Computed values

YNi4P2 [P42/mnm] by r2SCAN → width of hyperbolic range 0.00 eV, mean interband ε2 from 800 to 2500 nm 40
LaY2Au3 [P4/mmm] by r2SCAN → width of hyperbolic range 0.00 eV, mean interband ε2 from 800 to 2500 nm 33
SrMg3Zn2 [C2/m] by r2SCAN → width of hyperbolic range 0.00 eV, mean interband ε2 from 800 to 2500 nm 41
ScW [P4/nmm] by r2SCAN → width of hyperbolic range 0.00 eV, mean interband ε2 from 800 to 2500 nm 41